Computed values

We ran r²SCAN on a random alloy of Fe1.5Ni0.5MnAl in I4/mmm and found that its average magnitude of the local Fe spin moment (atomic spheres) is 2.63 Bohr magnetons, its average magnitude of the local Ni spin moment (atomic spheres) is 0.60 Bohr magnetons, its average magnitude of the local Mn spin moment (atomic spheres) is 3.36 Bohr magnetons and its average magnitude of the local Al spin moment (atomic spheres) is 0.11 Bohr magnetons. When a configurationally random alloy of Gd₂Ti₀.₂₅Sn₁.₇₅O₇ in Fd-3m is calculated with r²SCAN, the average magnitude of the local Gd spin moment (atomic spheres) is 6.85 Bohr magnetons. When a random alloy of CaZr0.75Rh0.25O3 in Pnma is calculated with r²SCAN, the average magnitude of the local Rh spin moment (atomic spheres) is 0.53 Bohr magnetons. We ran r²SCAN on a configurationally random alloy of Zn₀.₉₃₈Cr₀.₀₆₂O in P6₃mc and found that its average magnitude of the local Cr spin moment (atomic spheres) is 2.62 Bohr magnetons. When a random alloy of Co0.233Rh0.767Ga in Pm-3m is calculated with r²SCAN, the average magnitude of the local Co spin moment (atomic spheres) is 1.23 Bohr magnetons and the average magnitude of the local Rh spin moment (atomic spheres) is 0.07 Bohr magnetons. When a random alloy of Mn0.722Pd0.278NiAs in P-62m is calculated with r²SCAN, the average magnitude of the local Mn spin moment (atomic spheres) is 3.74 Bohr magnetons and the average magnitude of the local Ni spin moment (atomic spheres) is 0.10 Bohr magnetons. When a configurationally random alloy of Zn₀.₈₇₅Cu₀.₁₂₅WO₄ in P2/c is calculated with r²SCAN, the average magnitude of the local Cu spin moment (atomic spheres) is 0.70 Bohr magnetons. When a random alloy of Fe0.5La0.5Pd3 in Pm-3m is calculated with r²SCAN, the average magnitude of the local Fe spin moment (atomic spheres) is 3.66 Bohr magnetons and the average magnitude of the local Pd spin moment (atomic spheres) is 0.14 Bohr magnetons. We ran r²SCAN on a random alloy of Nb1.5Cr0.5AlC in P63/mmc and found that its average magnitude of the local Cr spin moment (atomic spheres) is 1.90 Bohr magnetons. We ran r2SCAN+U on a configurationally random alloy of GdV₀.₆₂₅Ga₀.₃₇₅O₃ in Pnma and found that its average magnitude of the local Gd spin moment (atomic spheres) is 6.85 Bohr magnetons and its average magnitude of the local V spin moment (atomic spheres) is 1.50 Bohr magnetons.